First-principles data

Calculations on NaAlHfO4 in I-4 with MACE-MPA-0 (machine-learned potential) yield a bulk elastic modulus of 43 GPa.
With r²SCAN, we obtain for C14 Os2Ce in P6_3/mmc a DOS(E_F) (with SOC) of 1.06 per eV per atom.
Calculations on Sr2LaMn3O9 in C2/c with r²SCAN+U yield an elastic constant C46 of -30.5 GPa.
Calculations on NpSr2K2O6 in C2/m with r²SCAN+U yield a shortest Np–O distance of 2.07 Å, a shortest Sr–O distance of 2.48 Å and a shortest K–O distance of 2.75 Å.
With DD-RSH-CAM, we obtain for a P monovacancy (VP) in CuPt-ordered Ga2AsP in R3m (remark: further charges may be stable) a charge-state transition level (+1/0) referenced to the VBM of 0.74 eV, a charge-state transition level (+1/0) under the CBM of 1.18 eV, a charge-state transition level (0/-1) referenced to the VBM of 0.87 eV, a charge-state transition level (0/-1) under the CBM of 1.05 eV, a charge-state transition level (-1/-3) referenced to the VBM of 1.31 eV and a charge-state transition level (-1/-3) under the CBM of 0.61 eV.
Calculations on La2O4 in Amm2 with r²SCAN yield a ΔE_hull of 69 meV atom⁻¹, a cohesive energy of the solid of 6.28 eV atom⁻¹ and a calculated density of 6.11 g/cm³.
Calculations on Ru3HfSc2 in P-3m1 with r²SCAN yield a hafnium electric field gradient (V_zz) of 0.17 ×10²¹ V/m², a η_Q(Hf) of 0.00, a size of the Hf NMR quadrupolar coupling C_Q of 13.7 MHz and a highest NQR transition frequency for Hf of 2.93 MHz.
With PBEsol, we obtain for GeSiC in I-4m2 a volume per atom of 13.8 Å3/atom.
Calculations on RuNiYSi2 in I-4m2 with r²SCAN yield a CIELAB lightness L* of 76, an a* of 5, a yellowness (b*) of 11 and a CIELAB chroma C* of 12.
With r²SCAN, we obtain for Ga3Ba6O in P2_1 (remark: metallic, and in good metals electrons carry most of the heat) a bulk/shear modulus ratio of 2.25, a longitudinal wave velocity of 2.42 km s⁻¹, a speed of sound (transverse waves) of 1.28 km s⁻¹, a Debye sound velocity v_D of 1.43 km s⁻¹, a Debye temperature θ_D of 126 K and a minimum lattice thermal conductivity κ_min of 0.24 W/mK.
With LDA, we obtain for AlMo4S8(001) surface in I-4m2 (14.5 Å thin film) a DOS within ~0.2 eV of E_F of 0.531 states/eV per atom and a maximum spin magnetic moment on a single atom of 0.000 Bohr magnetons.
With r²SCAN, we obtain for Au2PtCa5 in Pbam a per-atom electron population of the occupied Pt(5d) states of 9.6, a centroid of the occupied Pt 5d PDOS (E_F = 0) of -3.20 eV, a per-atom electron population of the occupied Au(5d) states of 9.9 and a centroid of the occupied Au 5d PDOS (E_F = 0) of -4.75 eV.
With r²SCAN with HSE06 band edges, we obtain for a F dopant on an O site (FO) in SnGeO4 in Cmmm (lattice site 4i, frac. coords [0, 0.32, 0]) a charge-state transition level (+1/0) referenced to the VBM of 2.95 eV and a charge-state transition level (+1/0) under the CBM of 0.02 eV.
Calculations on GaCuN2Se6 in P-31c with rev-vdW-DF2 yield a heat of formation of 0.28 eV atom⁻¹.
Calculations on Li4CrSnO6 in C2 with r²SCAN + SOC yield a total spin magnetisation (μ₀M_spin) of 0.21 T.
Calculations on ZnNiSc4 in F-43m with r²SCAN yield a per-atom electron population of the occupied Sc(3d) states of 1.9, a centroid of the occupied Sc 3d PDOS (E_F = 0) of -1.27 eV, a per-atom electron population of the occupied Ni(3d) states of 8.9, a centroid of the occupied Ni 3d PDOS (E_F = 0) of -2.32 eV, a per-atom electron population of the occupied Zn(3d) states of 9.9 and a centroid of the occupied Zn 3d PDOS (E_F = 0) of -7.08 eV.
With PBEsol, we obtain for ScGe3O6H3 in R3m a heat of formation of -1.39 eV atom⁻¹.
With r²SCAN, we obtain for the S 2p XPS peak of herzenbergite (tin monosulfide) (reference: 2H-TaS2, in space group 194) an electron binding energy with the valence band edge E_v taken as zero of 161.15 eV, a core-level ΔE_b of 0.34 eV, an initial-state core-level shift of 0.30 eV and a core-level shift due to final-state effects of 0.05 eV.
With r²SCAN+SOC, we obtain for AgBaSi(11-20) surface in P6_3/mmc (8.7 Å thin film) a work function φ of 3.17 eV.
Calculations on Al3PAs2 in P6_3mc (-1% strain applied along the [1-100] axis) with LDA yield a calculated direct band gap of 1.752 eV.
With r²SCAN, we obtain for Co3Er2Si5 in C2/c an elastic constant C44 of 102 GPa, an elastic constant C55 of 85.1 GPa, an elastic constant C66 of 115 GPa, an elastic constant C15 of 11.7 GPa, an elastic constant C25 of 1.6 GPa and an elastic constant C35 of 5.1 GPa.
With r²SCAN, we obtain for BaPdPt2Ga4 in R-3m an unscreened intraband plasma energy of 4.78 eV, a minimum principal-axis bare plasma energy ħω_p,min of 2.27 eV, an energy of the lowest-lying plasmon of 12.53 eV, a Q_LSP (−ε′/ε″) at 633 nm of 0.69, a solar-weighted absorptance of an optically thick sample of 38 % and a visible light transmittance of a 10 nm film of 40 %.
With r²SCAN+rVV10, we obtain for Fe4TiMg in F-43m (+1% strain applied along the [111] axis) (remark: doubtful) a magnetic moment per atom of 1.25 Bohr magnetons per atom.
Calculations on (NH4)2CrCl5·H2O in Pnma with HSE06 yield a largest absolute integrated magnetization in any Cr atomic sphere of 2.54 Bohr magnetons.
Calculations on Al7BN8(010) surface in Cm (top layer N, then Al4N2, from the bulk band edges) with r²SCAN yield a surface ionization potential (IP) of 5.64 eV.
Calculations on Ga3Y10Te3 in P-62m with r²SCAN yield a mean imaginary part of the interband dielectric function from 800 to 2500 nm of 30.
With r²SCAN, we obtain for CuMgP(10-10) surface in P6_3mc (3.4 Å thin film) a nearest-neighbor distance averaged over all atoms of 2.314 Å, an extent of the slab's atomic coordinates along the surface normal of 1.947 Å and a shortest interatomic contact of 2.173 Å.
With r²SCAN, we obtain for amorphous W48Zr38Al14 (remark: a learned potential made the glass) a specific heat capacity in the harmonic approximation at 500 K of 0.193 kJ/(kg K) and a specific heat capacity in the harmonic approximation at 600 K of 0.194 kJ/(kg K).
With HSE06, we obtain for LaLuB2O6 in P-1 a calculated lowest direct bandgap of 6.61 eV.
Calculations on a film of R-3m LaSb5O12(10-14) on Fd-3m Lu2Ti2O7(110) with r²SCAN+rVV10 with HSE06 band edges yield a barrier height for holes going from LaSb5O12 to Lu2Ti2O7 of -0.53 eV and a barrier height for electrons going from Lu2Ti2O7 to LaSb5O12 of -0.10 eV.
With r²SCAN, we obtain for SnLaCa2O in P4/mmm an elastic shear modulus of 39.9 GPa, a Young's modulus E of 99.2 GPa, a Poisson's ratio ν of 0.24, a calculated density of 4.94 g/cm³, a bulk modulus B of 64.4 GPa and a Ranganathan–Ostoja-Starzewski anisotropy index of 0.25.
Calculations on Ga6NiEu in P4/mmm with r²SCAN (remark: doubtful) yield a degree of spin polarisation around E_F of 24.36 %.